Compound  Symmetry  Functional  Remark  Result
PmSc(BO3)2  R-3  DFT-r2SCAN  4f levels left out  E_hull 16 meV per atom; ρ 4.48 g/cm^3
Cs2SrCrI6  C2/m  r²SCAN+U+rVV10  -  E_hull 26 meV per atom; ρ 4.38 g/cm^3; ΔH_f (incl. SOC) -1.453 eV/atom
YMnInTe3  Cmcm  r²SCAN+rVV10  -  E_hull 31 meV per atom; energy of cohesion 3.93 eV/atom; ρ 5.65 g/cm^3; ΔH_f (incl. SOC) -0.923 eV/atom
lithium manganese chromium oxide Li2MnCrO4  C2/c  r²SCAN+U  -  E_hull 18 meV per atom; ρ 4.29 g/cm^3